Calculated properties

r2SCAN gives tetragonal LuRhIn₅ in P4/mmm, tetragonal a lutetium electric field gradient (Vzz) of -2.74 ×10²¹ V/m², a (Vxx − Vyy)/Vzz at the Lu site of 0.00, a Lu NQCC (absolute value) of 231 MHz and a highest nuclear quadrupole resonance frequency of lutetium of 49.6 MHz. r2SCAN+rVV10 gives TlNbH2Cl8 in P-1 a hydrogen electric field gradient (Vzz) of 2.20 ×10²¹ V/m², a (Vxx − Vyy)/Vzz at the H site of 0.02, a H NQCC (absolute value) of 0.152 MHz and a highest nuclear quadrupole resonance frequency of hydrogen of 0.114 MHz. r2SCAN gives BaCuZn2 in R-3m a barium electric field gradient (Vzz) of -15.9 ×10²¹ V/m², a (Vxx − Vyy)/Vzz at the Ba site of 0.00, a Ba NQCC (absolute value) of 90.8 MHz, a highest nuclear quadrupole resonance frequency of barium of 45.4 MHz, a copper electric field gradient (Vzz) of 3.27 ×10²¹ V/m² and a (Vxx − Vyy)/Vzz at the Cu site of 0.00. r2SCAN predicts that tetragonal Mo₅GeB₂ in I4/mcm, tetragonal has a germanium electric field gradient (Vzz) of 4.16 ×10²¹ V/m², a (Vxx − Vyy)/Vzz at the Ge site of 0.00, a Ge NQCC (absolute value) of 19.7 MHz, a highest nuclear quadrupole resonance frequency of germanium of 3.29 MHz, a boron electric field gradient (Vzz) of 0.62 ×10²¹ V/m² and a (Vxx − Vyy)/Vzz at the B site of 0.18. r2SCAN+U gives triclinic K₂Fe(SO₄)₂·2H₂O in P-1, triclinic an iron electric field gradient (Vzz) of 19.0 ×10²¹ V/m² and a (Vxx − Vyy)/Vzz at the Fe site of 0.41. r2SCAN gives orthorhombic Mn₂Pd₅Ga in Pbam, orthorhombic a manganese electric field gradient (Vzz) of -0.85 ×10²¹ V/m², a (Vxx − Vyy)/Vzz at the Mn site of 0.86, a Mn NQCC (absolute value) of 6.75 MHz, a highest nuclear quadrupole resonance frequency of manganese of 1.82 MHz, a gallium electric field gradient (Vzz) of 4.10 ×10²¹ V/m² and a (Vxx − Vyy)/Vzz at the Ga site of 0.22. r2SCAN+rVV10 predicts that C14H15AlBCl4NO2 in P-1 has a nitrogen electric field gradient (Vzz) of -1.61 ×10²¹ V/m², a (Vxx − Vyy)/Vzz at the N site of 0.57, a N NQCC (absolute value) of 0.797 MHz, a highest nuclear quadrupole resonance frequency of nitrogen of 0.711 MHz, an aluminum electric field gradient (Vzz) of -0.38 ×10²¹ V/m² and a (Vxx − Vyy)/Vzz at the Al site of 0.70. r2SCAN predicts that monoclinic RbBa(NH₂)₃ in C2/c, monoclinic has a rubidium electric field gradient (Vzz) of 3.48 ×10²¹ V/m², a (Vxx − Vyy)/Vzz at the Rb site of 0.56, a Rb NQCC (absolute value) of 11.2 MHz, a highest nuclear quadrupole resonance frequency of rubidium of 5.91 MHz, a barium electric field gradient (Vzz) of 13.2 ×10²¹ V/m² and a (Vxx − Vyy)/Vzz at the Ba site of 0.86. r2SCAN predicts that monoclinic Sc₆Ge₂SiSe₃ in C2/m, monoclinic has a germanium electric field gradient (Vzz) of -1.63 ×10²¹ V/m², a (Vxx − Vyy)/Vzz at the Ge site of 0.28, a Ge NQCC (absolute value) of 7.73 MHz, a highest nuclear quadrupole resonance frequency of germanium of 1.28 MHz, a silicon electric field gradient (Vzz) of -0.60 ×10²¹ V/m² and a (Vxx − Vyy)/Vzz at the Si site of 0.29. r2SCAN+rVV10 predicts that tetragonal Gd₂ZnSb₄ in P-4m2, tetragonal has a gadolinium electric field gradient (Vzz) of 5.26 ×10²¹ V/m², a (Vxx − Vyy)/Vzz at the Gd site of 0.96, a Gd NQCC (absolute value) of 162 MHz, a highest nuclear quadrupole resonance frequency of gadolinium of 92.3 MHz, a zinc electric field gradient (Vzz) of 1.06 ×10²¹ V/m² and a (Vxx − Vyy)/Vzz at the Zn site of 0.00. r2SCAN+rVV10 gives Cs2Th(SH)2S2 in P-1 a cesium electric field gradient (Vzz) of 5.77 ×10²¹ V/m², a (Vxx − Vyy)/Vzz at the Cs site of 0.25, a Cs NQCC (absolute value) of 0.479 MHz, a highest nuclear quadrupole resonance frequency of cesium of 0.102 MHz, a thorium electric field gradient (Vzz) of -22.7 ×10²¹ V/m² and a (Vxx − Vyy)/Vzz at the Th site of 0.70. r2SCAN predicts that trigonal BaLaNpO₆ in P-31c, trigonal has a barium electric field gradient (Vzz) of 5.04 ×10²¹ V/m², a (Vxx − Vyy)/Vzz at the Ba site of 0.00, a Ba NQCC (absolute value) of 28.7 MHz, a highest nuclear quadrupole resonance frequency of barium of 14.4 MHz, a lanthanum electric field gradient (Vzz) of 19.0 ×10²¹ V/m² and a (Vxx − Vyy)/Vzz at the La site of 0.00. r2SCAN predicts that Tl3WO7 in Cmcm has a tungsten electric field gradient (Vzz) of -4.15 ×10²¹ V/m² and a (Vxx − Vyy)/Vzz at the W site of 0.99. r2SCAN+rVV10 predicts that rhombohedral Tl₃SbS₃ in R3m, rhombohedral has a sulfur electric field gradient (Vzz) of 10.3 ×10²¹ V/m², a (Vxx − Vyy)/Vzz at the S site of 0.31, a S NQCC (absolute value) of 17.3 MHz and a highest nuclear quadrupole resonance frequency of sulfur of 8.80 MHz. r2SCAN gives monoclinic YCu₂Sn₂ in C2/m, monoclinic a tin electric field gradient (Vzz) of 15.3 ×10²¹ V/m² and a (Vxx − Vyy)/Vzz at the Sn site of 0.84. r2SCAN+rVV10 gives trigonal CsPbHoCl₆ in P312, trigonal a cesium electric field gradient (Vzz) of -0.79 ×10²¹ V/m², a (Vxx − Vyy)/Vzz at the Cs site of 0.00, a Cs NQCC (absolute value) of 0.065 MHz, a highest nuclear quadrupole resonance frequency of cesium of 0.014 MHz, a lead electric field gradient (Vzz) of 4.15 ×10²¹ V/m² and a (Vxx − Vyy)/Vzz at the Pb site of 0.00. r2SCAN predicts that tetragonal Sr₂Pd₃ZnGe₄ in P-4m2, tetragonal has a strontium electric field gradient (Vzz) of 2.21 ×10²¹ V/m², a (Vxx − Vyy)/Vzz at the Sr site of 0.58, a Sr NQCC (absolute value) of 16.3 MHz, a highest nuclear quadrupole resonance frequency of strontium of 2.64 MHz, a zinc electric field gradient (Vzz) of -0.55 ×10²¹ V/m² and a (Vxx − Vyy)/Vzz at the Zn site of 0.00. r2SCAN+U gives orthorhombic Cd(VO)₂(PO₄)₂ in Fdd2, orthorhombic a phosphorus electric field gradient (Vzz) of 1.26 ×10²¹ V/m² and a (Vxx − Vyy)/Vzz at the P site of 0.60. r2SCAN gives monoclinic Zr₆RhAu₅ in C2/m, monoclinic a rhodium electric field gradient (Vzz) of -7.48 ×10²¹ V/m² and a (Vxx − Vyy)/Vzz at the Rh site of 0.47. r2SCAN predicts that tetragonal CaAgZnGa₂ in I-4m2, tetragonal has a zinc electric field gradient (Vzz) of -0.57 ×10²¹ V/m², a (Vxx − Vyy)/Vzz at the Zn site of 0.00, a Zn NQCC (absolute value) of 1.67 MHz, a highest nuclear quadrupole resonance frequency of zinc of 0.501 MHz, a gallium electric field gradient (Vzz) of -0.29 ×10²¹ V/m² and a (Vxx − Vyy)/Vzz at the Ga site of 0.36. r2SCAN predicts that tetragonal EuCuSF in P4/nmm, tetragonal has a europium electric field gradient (Vzz) of -0.161 ×10²¹ V/m², a (Vxx − Vyy)/Vzz at the Eu site of 0.00, a Eu NQCC (absolute value) of 3.50 MHz, a highest nuclear quadrupole resonance frequency of europium of 1.05 MHz, a copper electric field gradient (Vzz) of 0.191 ×10²¹ V/m² and a (Vxx − Vyy)/Vzz at the Cu site of 0.00. r2SCAN+rVV10 predicts that monoclinic C₁₀H₁₀CdCl₂N₂S₂ in C2/c, monoclinic has a sulfur electric field gradient (Vzz) of 19.5 ×10²¹ V/m², a (Vxx − Vyy)/Vzz at the S site of 0.17, a S NQCC (absolute value) of 32.7 MHz, a highest nuclear quadrupole resonance frequency of sulfur of 16.4 MHz, a chlorine electric field gradient (Vzz) of 9.56 ×10²¹ V/m² and a (Vxx − Vyy)/Vzz at the Cl site of 0.36. r2SCAN+rVV10 gives monoclinic TlHfSe₂F in P2₁/m, monoclinic a fluorine electric field gradient (Vzz) of 3.02 ×10²¹ V/m² and a (Vxx − Vyy)/Vzz at the F site of 0.20. r2SCAN+rVV10 gives orthorhombic Ca₃Rh₂Bi₃ in Cmcm, orthorhombic a rhodium electric field gradient (Vzz) of 5.67 ×10²¹ V/m² and a (Vxx − Vyy)/Vzz at the Rh site of 0.06.